Calculated properties

Tl2BrF (I4/mcm) by rev-vdW-DF2 -> conventional cell volume 444.3 Å³, number of formula units Z 4